First-principles data

BaCaCu2Ga2 (space group P-3m1) / vdW-DF3-opt1 / volume of the unit cell 133.1 Å³ / number of formula units Z 1 / volume per atom 22.18 Å³
Cr2NiPt9 (space group P4/mmm) / DFT-r2SCAN / volume of the unit cell 176.0 Å³ / number of formula units Z 1